DFT results

Compound & Space group & Method & Remark & Result \\
\hline
TlRu(PO4)2 & R-3 & hybrid DFT (HSE06) & - & theoretical minimum direct energy gap 1.36 eV \\
TlNdP4O12 & P21/c & DFT (r2SCAN) & 4f levels left out & theoretical E_gap 5.85 eV \\